{"formula": "intermetallic TiCo5", "sg": "No. 216", "case": "(001) plane strained biaxially by +2.25%, remaining dimensions unchanged", "xc": "PBEsol+DMFT", "max. long-lived d moment (PM state) [μB]": 1.407, "largest instantaneous d-shell moment m_inst [μB]": 1.793, "effective mass enhancement": 2.654}
{"formula": "tungsten molybdenum nitride (WMoN)", "sg": "No. 12", "xc": "PBEsol+DMFT", "max. long-lived d moment (PM state) [μB]": 0.121, "largest instantaneous d-shell moment m_inst [μB]": 1.727, "effective mass enhancement": 1.068}
{"formula": "PtMn", "sg": "R-3m", "xc": "PBEsol+DMFT", "remark": "not the ground state; doubtful: the result may owe much to the strain of another method's geometry", "max. long-lived d moment (PM state) [μB]": 2.316, "largest instantaneous d-shell moment m_inst [μB]": 2.910}
{"formula": "intermetallic RuCoAl2", "sg": "No. 123", "case": "keeping the FeCoAl2 lattice", "xc": "PBEsol+DMFT", "max. long-lived d moment (PM state) [μB]": 0.092, "largest instantaneous d-shell moment m_inst [μB]": 1.318, "effective mass enhancement": 1.242}
{"formula": "rhombohedral BiFeO3", "sg": "R3c", "xc": "PBEsol+DMFT", "max. long-lived d moment (PM state) [μB]": 4.686, "largest instantaneous d-shell moment m_inst [μB]": 4.715}
{"formula": "Cr4Co2CAs", "sg": "No. 164", "xc": "PBEsol+DMFT", "max. long-lived d moment (PM state) [μB]": 0.611, "largest instantaneous d-shell moment m_inst [μB]": 2.209, "effective mass enhancement": 1.520}
{"formula": "ordered MoS0.25Se1.5Te0.25", "sg": "No. 6", "case": "V_Mo⁰ center (site 3 of 4), supercell of 24 atoms", "xc": "PBEsol+DMFT", "max. long-lived d moment (PM state) [μB]": 0.182, "largest instantaneous d-shell moment m_inst [μB]": 1.779}
{"formula": "nickel antimonide (NiSb2)", "sg": "No. 225", "case": "keeping the PtSb2 lattice", "xc": "PBEsol+DMFT", "max. long-lived d moment (PM state) [μB]": 0.065, "largest instantaneous d-shell moment m_inst [μB]": 0.981, "effective mass enhancement": 1.233}
{"formula": "Cr4NiGaS8", "sg": "I-4m2", "case": "neutral S vacancy (next to 3 Cr and 1 Ga), 28-atom cell", "xc": "PBEsol+DMFT", "max. long-lived d moment (PM state) [μB]": 3.205, "largest instantaneous d-shell moment m_inst [μB]": 3.432}
{"formula": "intermetallic VCuGa2", "sg": "No. 123", "xc": "PBEsol+DMFT", "max. long-lived d moment (PM state) [μB]": 0.281, "largest instantaneous d-shell moment m_inst [μB]": 1.914, "effective mass enhancement": 1.301}
{"formula": "cubic Laves phase ScCo2", "case": "keeping the UCo2 lattice", "xc": "PBEsol+DMFT", "max. long-lived d moment (PM state) [μB]": 0.295, "largest instantaneous d-shell moment m_inst [μB]": 1.468, "effective mass enhancement": 1.514}
{"formula": "intermetallic Ru2Ir9Co", "sg": "No. 123", "xc": "PBEsol+DMFT", "max. long-lived d moment (PM state) [μB]": 0.355, "largest instantaneous d-shell moment m_inst [μB]": 1.561, "effective mass enhancement": 1.133}
{"formula": "Mn3Pt7", "sg": "C2/m", "xc": "PBEsol+DMFT", "max. long-lived d moment (PM state) [μB]": 3.930, "largest instantaneous d-shell moment m_inst [μB]": 4.037}
{"formula": "L12 TaRh3", "sg": "Pm-3m", "xc": "PBEsol+DMFT", "max. long-lived d moment (PM state) [μB]": 0.048, "largest instantaneous d-shell moment m_inst [μB]": 1.263, "effective mass enhancement": 1.133}
{"formula": "L10 NiFe", "case": "Li_Fe center, on 1 of 16 sublattice sites", "xc": "PBEsol+DMFT", "max. long-lived d moment (PM state) [μB]": 2.321, "largest instantaneous d-shell moment m_inst [μB]": 2.622}
{"formula": "nickel antimonide (Ni3Sb)", "sg": "No. 194", "case": "external pressure of 15 GPa", "xc": "PBEsol+DMFT", "max. long-lived d moment (PM state) [μB]": 0.065, "largest instantaneous d-shell moment m_inst [μB]": 0.960, "effective mass enhancement": 1.400}
{"formula": "chromium silver selenide (CrAg3Se4)", "sg": "No. 215", "case": "Cd_Ag center, 8.33% Cd doping", "xc": "PBEsol+DMFT", "max. long-lived d moment (PM state) [μB]": 2.193, "largest instantaneous d-shell moment m_inst [μB]": 2.719}
{"formula": "intermetallic Fe5Co3Pt8", "sg": "No. 6", "case": "V_Pt⁰ center (site 6 of 8), supercell of 32 atoms", "xc": "PBEsol+DMFT", "max. long-lived d moment (PM state) [μB]": 2.722, "largest instantaneous d-shell moment m_inst [μB]": 2.910}
{"formula": "manganese gallium silicide (Mn3Ga2Si)", "sg": "No. 65", "xc": "PBEsol+DMFT", "max. long-lived d moment (PM state) [μB]": 2.444, "largest instantaneous d-shell moment m_inst [μB]": 2.897}
{"formula": "HfVInN", "sg": "P-3m1", "case": "on the lattice of HfTiInN", "xc": "PBEsol+DMFT", "max. long-lived d moment (PM state) [μB]": 0.273, "largest instantaneous d-shell moment m_inst [μB]": 1.840, "effective mass enhancement": 1.249}
{"formula": "MoMnAs", "sg": "P4/nmm", "case": "+3% uniaxial strain along [100]", "xc": "PBEsol+DMFT", "max. long-lived d moment (PM state) [μB]": 3.046, "largest instantaneous d-shell moment m_inst [μB]": 3.320}
{"formula": "chromium silicide (CrSi)", "sg": "No. 221", "xc": "PBEsol+DMFT", "max. long-lived d moment (PM state) [μB]": 1.098, "largest instantaneous d-shell moment m_inst [μB]": 2.212, "effective mass enhancement": 2.238}
{"formula": "brownmillerite Ca2Al2O5", "case": "Pd_Ca center, 6.25% Pd doping", "xc": "PBEsol+DMFT", "max. long-lived d moment (PM state) [μB]": 1.693, "largest instantaneous d-shell moment m_inst [μB]": 1.767}
{"formula": "intermetallic Pt2PdNi3", "sg": "No. 156", "xc": "PBEsol+DMFT", "max. long-lived d moment (PM state) [μB]": 0.586, "largest instantaneous d-shell moment m_inst [μB]": 1.065, "effective mass enhancement": 2.411}
{"formula": "magnesium molybdenum indium oxide (Mg2MoInO6)", "sg": "No. 146", "case": "-1% isotropic strain within the (0001) plane", "xc": "PBEsol+DMFT", "max. long-lived d moment (PM state) [μB]": 0.835, "largest instantaneous d-shell moment m_inst [μB]": 1.627}
{"formula": "TiWSi2C4", "sg": "No. 156", "xc": "PBEsol+DMFT", "max. long-lived d moment (PM state) [μB]": 0.081, "largest instantaneous d-shell moment m_inst [μB]": 1.478, "effective mass enhancement": 1.038}
{"formula": "intermetallic Mn3Ag5", "sg": "No. 10", "xc": "PBEsol+DMFT", "max. long-lived d moment (PM state) [μB]": 3.801, "largest instantaneous d-shell moment m_inst [μB]": 3.877}
{"formula": "Tl3TaS4", "sg": "I-43m", "case": "Nb substituting for Ta, 1 in 4", "xc": "PBEsol+DMFT", "max. long-lived d moment (PM state) [μB]": 0.096, "largest instantaneous d-shell moment m_inst [μB]": 1.648}
{"formula": "sodium zinc iron fluoride (Na2ZnFeF6)", "sg": "No. 38", "case": "superlattice with a 2 + 2 repeat", "xc": "PBEsol+DMFT", "max. long-lived d moment (PM state) [μB]": 3.917, "largest instantaneous d-shell moment m_inst [μB]": 3.927}
{"formula": "intermetallic MnFe4Pt3Pd4", "sg": "No. 47", "xc": "PBEsol+DMFT", "remark": "not the ground state", "max. long-lived d moment (PM state) [μB]": 3.874, "largest instantaneous d-shell moment m_inst [μB]": 3.985}
{"formula": "FeCo2", "sg": "Cmmm", "xc": "PBEsol+DMFT", "remark": "not the ground state", "max. long-lived d moment (PM state) [μB]": 1.138, "largest instantaneous d-shell moment m_inst [μB]": 2.118, "effective mass enhancement": 2.131}
{"formula": "magnesium manganese oxide (Mg2MnO3)", "sg": "No. 12", "case": "In_Mg center, on 1 of 8 sublattice sites", "xc": "PBEsol+DMFT", "max. long-lived d moment (PM state) [μB]": 4.860, "largest instantaneous d-shell moment m_inst [μB]": 4.874}